Calculated properties

At the r2SCAN + SOC level, Ca2B2O5 in P-1 shows a valence spin splitting of 0.00 meV, a valence spin splitting coefficient α of 0.00 eV Å, a conduction spin splitting of 0.00 meV and a conduction spin splitting coefficient α of 0.00 eV Å.
According to HSE06, Zr4C3P in Pm-3m has a formation energy of -0.93 eV per atom.
According to DD-RSH-CAM, Li on Sn's site in alpha-SnS in Pnma has a transition level above valence band (0/-1) of 0.00 eV and a transition level below conduction band (0/-1) of 1.08 eV.
At the r2SCAN level, Hf2MoNi in P4/mmm shows a plasma frequency of 4.87 eV, a rms Fermi velocity of 4.48 ×10⁵ m/s, a resistivity times mean free path of 9.96 ×10⁻¹⁶ Ω m², a lowest plasma frequency of 4.29 eV, a highest plasma frequency of 5.14 eV and a resistivity times mean free path along best axis of 8.48 ×10⁻¹⁶ Ω m².
According to r2SCAN, SmPdSn in Pnma has a shear modulus of 39.6 GPa, a Young's modulus of 104 GPa, a Poisson ratio of 0.32, a density of 9.09 g/cm³, a hydrostatic bulk modulus of 94.4 GPa and a universal anisotropy index of 0.23.
According to r2SCAN, La2PtGa in Amm2 has a volume of 26.5 Å³ per atom.
At the r2SCAN level, HfZrRh in I4mm shows a formation energy of -0.62 eV per atom.
According to r2SCAN, TaPd2 in Immm has a highest mode slope of 1.8 cm-1/GPa, a highest mode Gruneisen parameter of 1.94, a least Gruneisen parameter of modes from 50 cm-1 of 1.8 and a bulk modulus of 221 GPa.
According to r2SCAN with HSE06 band edges, NbN in contact with GaAs(110) (remark: this method failed a lab check: a barrier's change between two contacts on one III–V crystal; this method failed a lab check: a barrier's change between two nitrides or other such compounds on Si or Ge) has an electron barrier of 0.740 eV and a hole barrier of 0.486 eV. Measurements on NbN on GaAs find a Schottky barrier for electrons of 0.73 eV (n-type, after 800 C 10 s anneal, I-V).
At the r2SCAN+D3(BJ) level, BSi2As in I-42d shows a volume of 16.0 Å³ per atom.
According to r2SCAN+rVV10, the Pt(111)/MgCu2(111) interface, fit 4 has a work of separation of 3.98 J/m², a shortest distance across of 2.45 Å and a contact potential of 1.86 eV.
According to r2SCAN, ScCoSi3 in Cmmm has a shear modulus of 79.5 GPa, a Young's modulus of 200 GPa, a Poisson ratio of 0.26, a density of 4.15 g/cm³, a hydrostatic bulk modulus of 136 GPa and a universal anisotropy index of 0.22.
At the r2SCAN level, Ba2RhOF6 in Cc shows a rms displacement along one axis at 0 K (Ba) of 0.038 Å, a rms displacement along one axis at 0 K (Rh) of 0.034 Å, a rms displacement along one axis at 0 K (O) of 0.058 Å and a rms displacement along one axis at 0 K (F) of 0.066 Å.
According to r2SCAN, VRh in Cmmm (uniaxial [001] strain of +1.6%) has a longest distance from V to its first shell of neighbours of 2.832 Å and a mean transverse strain of -0.406 %.
At the HSE06 + SOC level, hole carriers in cubic rubidium hexafluorotitanate (remark: The holes are so heavy that they may hop rather than move in bands, which the calculation assumes) shows a Seebeck coefficient at 300 K (doping 1e+18 per cm³) of 855 μV/K, a Seebeck coefficient at 300 K (doping 1e+19 per cm³) of 656 μV/K, a Seebeck coefficient at 300 K (doping 1e+20 per cm³) of 458 μV/K and a Seebeck coefficient at 300 K (doping 1e+21 per cm³) of 259 μV/K.
According to r2SCAN+rVV10, amorphous Ge23In17Se60 (remark: a learned potential made the glass; this method failed its lab check; its conductivities tend to be low) has a Allen-Feldman thermal conductivity at 300 K of 0.185 W/(m K) and a thermal diffusivity at 300 K of 0.132 mm²/s.
According to r2SCAN, Y2RhSi2 in C2/m has a mean phonon frequency (Y) of 146 cm-1, a mean phonon frequency (Rh) of 145 cm-1 and a mean phonon frequency (Si) of 277 cm-1.
According to r2SCAN+rVV10, the Ti2InN(0001)/Au2O3(010) interface has a shortest distance across of 1.90 Å and an interface dipole of -1.27 eV.
According to HSE06 with spin-orbit coupling where it matters, averaged at 300 K, over all directions, TmAgSe2 in P-421m (remark: without spin-orbit coupling) has a mean hole mass in HSE06 of 0.51 mₑ.
According to HSE06, a F–Al defect pair (F_O–Al_Zr) in m-zirconia has a binding energy (positive if they attract) (Fermi level at mid-gap) of 0.65 eV, a binding energy (positive if they attract) (Fermi level at the conduction band's bottom) of 0.51 eV and a binding energy (positive if they attract) (between neutral defects) of 4.81 eV.
At the r2SCAN + SOC level, Ag2Mg2TeO6 in C2/m shows a undoped Seebeck coefficient with scattering by density of states (900 K) of -901 μV/K.
According to r2SCAN+rVV10 with HSE06 band edges, the Rb2Te(110)/AgCuS(010) interface has a valence offset (film less substrate) of -0.60 eV and a conduction offset (film less substrate) of 0.79 eV.
According to r2SCAN, Nb12CuAl3 in Pmmm has a resistivity times mean free path along worst axis of 14.6 ×10⁻¹⁶ Ω m².
According to r2SCAN, SrRhC2 in Amm2 has an absorption of a small sphere in water (400 to 700 nm) of 17 μm²/μm³ and an absorption of a small sphere in water (700 to 1350 nm) of 4.9 μm²/μm³.
According to r2SCAN+rVV10, C14H10N8S2 in P-1 has a mean electron effective mass of 12.00 electron masses.
At the r2SCAN level, Hf3RhZn2 in P4/mmm shows a volume of 17.5 Å³ per atom.
According to r2SCAN+rVV10, K5AgO2Se in P4/mmm has an electrons per atom (filled shells, Se 4p) of 5.3 and a band centre from the valence band top (filled shells, Se 4p) of -0.93 eV.
According to derived from HSE06, and from the study of self-trapping (r2SCAN, with the carrier's self-interaction removed), with any spin-orbit correction, bismuth germanate in I-43d has a theoretical band gap, with any spin-orbit shift, less the depth of the self-trapped hole's level of 3.58 eV.
According to HSE06, BeMn3Te4 in P-4m2 (uniaxial [110] strain of +2.25%) has a theoretical band gap of 2.48 eV.
At the r2SCAN+rVV10 with HSE06 band edges level, the InSb(111)A/WS2(0001) interface shows a valence offset (film less substrate) of 1.04 eV.
According to r2SCAN, TiRh2Ni in P4/mmm has a lowest optical phonon at the zone centre (negative if imaginary) of 171.0 cm⁻¹.
At the r2SCAN+rVV10 level, Ag2GeTe3 in Cmc21 shows a rms displacement at 298 K (Te, a) of 0.150 Å, a rms displacement at 298 K (Te, b) of 0.151 Å and a rms displacement at 298 K (Te, c) of 0.152 Å.